First-principles data

Crystal; Space group; Functional; Remark; Result
Na2BrCl; P4/mmm, no. 123; PBE; -; "unit cell volume 101.1 Å³; number of formula units Z 1"
Ti2Al3Pt3; Pmmn, no. 59; PBEsol; -; "unit cell volume 241.1 Å³; number of atoms in the cell 16"
GaAl2NP2; P3m1; r²SCAN+rVV10; -; unit cell volume (6 atoms) 100.9 Å³
KSbSe2; R-3m, no. 166; PBEsol; -; "unit cell volume (hexagonal axes) 341.8 Å³; number of formula units Z 3"
WMoIr2Co4; Amm2; PBEsol; -; "unit cell volume (16 atoms) 197.6 Å³; volume per atom 12.35 Å³"
Cu2CdSnS4; Pmm2; PET-MAD-S 1.6 (machine-learned potential); -; "unit cell volume (Z = 1) 170.8 Å³; volume per atom 21.35 Å³"
Bi4O3(BO3)2; P21/c, no. 14; LDA; -; unit cell volume (Z = 4) 780.0 Å³
Sm4Ni3Rh; Pmm2, no. 25; r2SCAN; -; "unit cell volume 169.1 Å³; number of formula units Z 1; volume per atom 21.14 Å³"
Li9NO3; Pm-3m, no. 221; HSE06; -; "unit cell volume 105.2 Å³; number of atoms in the cell 13"
Sr2LaTa3O11; Immm, no. 71; r2SCAN; -; "unit cell volume (34 atoms) 487.6 Å³; volume per atom 14.34 Å³"
Ca2In3Sn; Cm, no. 8; PBEsol; -; "unit cell volume 321.3 Å³; number of formula units Z 2; volume per atom 26.77 Å³"
NiRhIr8; P4/m; r2SCAN; -; "unit cell volume 138.5 Å³; number of atoms in the cell 10; volume per atom 13.85 Å³"
Cr2V3O6; C2, no. 5; r²SCAN+U; -; "unit cell volume 224.6 Å³; number of atoms in the cell 22"
TaWMo2C4; Pmm2; PET-OMat-S (machine-learned potential); -; "unit cell volume (Z = 1) 85.73 Å³; volume per atom 10.72 Å³"
Mg3Zn2O5; Immm; PET-OMat-S (machine-learned potential); -; "unit cell volume (20 atoms) 197.5 Å³; volume per atom 9.873 Å³"
Ra2BaPoO6; C2/m, no. 12; HSE06; -; "unit cell volume 370.0 Å³; number of formula units Z 2"
CeAcF6; P21/m, no. 11; r²SCAN+rVV10; -; unit cell volume (Z = 2) 228.6 Å³
Ba2AlSbO6; Fm-3m, no. 225; r2SCAN; -; unit cell volume (Z = 4) 506.4 Å³
Ga2Al; P4/mmm, no. 123; rev-vdW-DF2; -; "unit cell volume 56.31 Å³; number of formula units Z 1; volume per atom 18.77 Å³"
(SeF6)11(TeF6); P-3, no. 147; optB86b-vdW; -; "unit cell volume 1177 Å³; number of formula units Z 1"
ZrTi2AgIn2; I4/mmm, no. 139; PET-OMat-S (machine-learned potential); -; "unit cell volume 469.8 Å³; number of formula units Z 4"
SbP3Se6; P21/m, no. 11; rev-vdW-DF2; -; unit cell volume (Z = 2) 482.4 Å³
MgVO2; R-3m, no. 166; r²SCAN+U; -; "unit cell volume (hexagonal axes, Z = 3) 115.9 Å³; volume per atom 9.660 Å³"
Na4Mn2Sc3RhS10; P3m1; r2SCAN; -; "unit cell volume 394.6 Å³; number of atoms in the cell 20"
chalcopyrite CuGaSe2; -; AM05; -; "unit cell volume 346.2 Å³; number of atoms in the cell 16"
ZrVN2; P4/mmm, no. 123; r2SCAN; doubtful; unit cell volume (Z = 1) 43.66 Å³
TiZrO4; R-3m, no. 166; MACE-MPA-0+D3(BJ) (machine-learned potential); -; "unit cell volume (hexagonal axes) 184.5 Å³; number of formula units Z 3"
1T-HfSe2; -; CHGNet 0.3.0+D3(BJ) (machine-learned potential); -; "unit cell volume (3 atoms) 71.64 Å³; volume per atom 23.88 Å³"
ordered Al0.25In0.75As0.25Sb0.75; R3m, no. 160; PET-OMAD-S+D3(BJ) (machine-learned potential); -; "unit cell volume (hexagonal axes) 728.7 Å³; number of atoms in the cell 24; volume per atom 30.36 Å³"
Ti3NbMoGe3; P4mm; HSE06; -; "unit cell volume 129.1 Å³; number of formula units Z 1"
BiThN; P4/nmm, no. 129; r2SCAN; -; "unit cell volume 148.7 Å³; number of atoms in the cell 6"
Cs2YHg3F12; R-3m, no. 166; r2SCAN; -; "unit cell volume (hexagonal axes) 1187 Å³; number of formula units Z 3"